Simulation summary

VMnCuO4 (Cmcm)
functional: r²SCAN+U
mean Bader basin volume (Cu): 12.1 Å³
mean Bader basin volume (Mn): 9.6 Å³
mean Bader basin volume (V): 7.5 Å³
mean Bader basin volume (O): 12.9 Å³

NiB2O4 (I-42d)
functional: r²SCAN+U
mean Bader basin volume (Ni): 12.0 Å³
mean Bader basin volume (B): 1.1 Å³
mean Bader basin volume (O): 12.1 Å³

Pd5Te6 (C2/m)
functional: r2SCAN
mean Bader basin volume (Pd): 18.6 Å³
mean Bader basin volume (Te): 28.1 Å³

ZnAs2 (P4_32_12)
functional: r2SCAN
mean Bader basin volume (Zn): 16.9 Å³
mean Bader basin volume (As): 26.5 Å³

YSrBO4 (P2_1/m)
functional: r2SCAN
mean Bader basin volume (Sr): 16.5 Å³
mean Bader basin volume (Y): 11.8 Å³
mean Bader basin volume (B): 1.2 Å³
mean Bader basin volume (O): 13.7 Å³

PdTl3Li3O8 (R-3m)
functional: r2SCAN
mean Bader basin volume (Li): 3.3 Å³
mean Bader basin volume (Tl): 16.0 Å³
mean Bader basin volume (Pd): 10.6 Å³
mean Bader basin volume (O): 14.1 Å³

FrRaNbSe4 (P21/m)
functional: r²SCAN+rVV10
mean Bader basin volume (Fr): 44.0 Å³
mean Bader basin volume (Ra): 32.0 Å³
mean Bader basin volume (Nb): 15.6 Å³
mean Bader basin volume (Se): 40.4 Å³

HoPdAl (Pnma)
functional: r2SCAN
mean Bader basin volume (Ho): 16.6 Å³
mean Bader basin volume (Pd): 29.2 Å³
mean Bader basin volume (Al): 12.4 Å³

AlGa2Ni3 (P-3m1)
functional: r2SCAN
mean Bader basin volume (Ni): 13.7 Å³
mean Bader basin volume (Ga): 12.1 Å³
mean Bader basin volume (Al): 5.9 Å³

Mo6TaTi (P4/mmm)
functional: r2SCAN
mean Bader basin volume (Ti): 10.0 Å³
mean Bader basin volume (Ta): 14.9 Å³
mean Bader basin volume (Mo): 17.0 Å³

C15H15ClCuN3 (Cmc21)
functional: r²SCAN+rVV10
mean Bader basin volume (N): 13.3 Å³
mean Bader basin volume (H): 6.3 Å³
mean Bader basin volume (Cu): 13.0 Å³
mean Bader basin volume (C): 11.7 Å³
mean Bader basin volume (Cl): 31.1 Å³

NiNbTi4 (P4/mmm)
functional: r2SCAN
mean Bader basin volume (Nb): 23.2 Å³
mean Bader basin volume (Ni): 17.6 Å³

rhombohedral B4C (R-3m)
functional: r2SCAN
mean Bader basin volume (B): 6.8 Å³
mean Bader basin volume (C): 9.9 Å³

AgCs2F3 (C2/c)
functional: r2SCAN
mean Bader basin volume (Cs): 35.4 Å³
mean Bader basin volume (Ag): 23.2 Å³
mean Bader basin volume (F): 17.1 Å³

YIn2AlSe6 (C2/c)
functional: r²SCAN+rVV10
mean Bader basin volume (Y): 15.8 Å³
mean Bader basin volume (In): 19.4 Å³
mean Bader basin volume (Al): 6.7 Å³
mean Bader basin volume (Se): 36.3 Å³

ZnSn2 (Fm-3m)
functional: r2SCAN
mean Bader basin volume (Zn): 17.3 Å³
mean Bader basin volume (Sn): 28.8 Å³

C2H10N2O8P2Zn2 (C2/c)
functional: r²SCAN+rVV10
mean Bader basin volume (N): 12.6 Å³
mean Bader basin volume (H): 3.6 Å³
mean Bader basin volume (Zn): 10.7 Å³
mean Bader basin volume (C): 8.0 Å³
mean Bader basin volume (P): 2.8 Å³
mean Bader basin volume (O): 16.1 Å³

MnCa5O6 (C2/m)
functional: r²SCAN+U
mean Bader basin volume (Ca): 11.4 Å³
mean Bader basin volume (Mn): 11.0 Å³
mean Bader basin volume (O): 15.2 Å³

PdNi2As (Cmcm)
functional: r2SCAN
mean Bader basin volume (Ni): 11.0 Å³
mean Bader basin volume (Pd): 16.0 Å³
mean Bader basin volume (As): 13.6 Å³

Ir2RuTe6 (C2/m)
functional: r2SCAN
mean Bader basin volume (Ru): 17.9 Å³
mean Bader basin volume (Ir): 20.6 Å³
mean Bader basin volume (Te): 26.2 Å³

Rb4FrI5 (R-3m)
functional: r²SCAN+rVV10
mean Bader basin volume (Fr): 47.1 Å³
mean Bader basin volume (Rb): 31.0 Å³
mean Bader basin volume (I): 64.4 Å³

KNa2SbI6 (R3)
functional: r²SCAN+rVV10
mean Bader basin volume (K): 22.6 Å³
mean Bader basin volume (Na): 10.2 Å³
mean Bader basin volume (Sb): 23.4 Å³
mean Bader basin volume (I): 54.8 Å³

SrAl12O19 (P63mc)
functional: r2SCAN
mean Bader basin volume (Sr): 15.5 Å³
mean Bader basin volume (Al): 3.3 Å³
mean Bader basin volume (O): 12.7 Å³

Pd4Sr2Ge3Sb (P-4m2)
functional: r2SCAN
mean Bader basin volume (Sr): 18.5 Å³
mean Bader basin volume (Pd): 21.9 Å³
mean Bader basin volume (Ge): 19.5 Å³
mean Bader basin volume (Sb): 24.2 Å³

Ta5Mo4Ir (P4/mmm)
functional: r2SCAN
mean Bader basin volume (Ta): 14.9 Å³
mean Bader basin volume (Mo): 17.6 Å³
mean Bader basin volume (Ir): 20.6 Å³

Zr2Se (C2/m)
functional: r2SCAN
mean Bader basin volume (Zr): 19.5 Å³
mean Bader basin volume (Se): 29.6 Å³

Nb5Mo4Ru (P4/mmm)
functional: r2SCAN
mean Bader basin volume (Nb): 14.7 Å³
mean Bader basin volume (Mo): 18.1 Å³
mean Bader basin volume (Ru): 19.4 Å³

C12H8Cl2N2 (P21/c)
functional: r²SCAN+rVV10
mean Bader basin volume (C): 10.3 Å³
mean Bader basin volume (H): 6.0 Å³
mean Bader basin volume (N): 13.1 Å³
mean Bader basin volume (Cl): 28.1 Å³

SrCa3Al8 (R3m)
functional: r2SCAN
mean Bader basin volume (Sr): 19.0 Å³
mean Bader basin volume (Ca): 14.8 Å³
mean Bader basin volume (Al): 24.8 Å³

MgPdCuGa (F-43m)
functional: r2SCAN
mean Bader basin volume (Mg): 5.3 Å³
mean Bader basin volume (Pd): 21.4 Å³
mean Bader basin volume (Cu): 15.8 Å³
mean Bader basin volume (Ga): 15.2 Å³

TaBaO2N (P4/mmm)
functional: r2SCAN
mean Bader basin volume (Ba): 20.9 Å³
mean Bader basin volume (Ta): 9.4 Å³
mean Bader basin volume (O): 12.3 Å³
mean Bader basin volume (N): 14.0 Å³

TiCaSeO6 (P-31c)
functional: r2SCAN
mean Bader basin volume (Ca): 12.3 Å³
mean Bader basin volume (Ti): 6.9 Å³
mean Bader basin volume (Se): 6.2 Å³
mean Bader basin volume (O): 13.7 Å³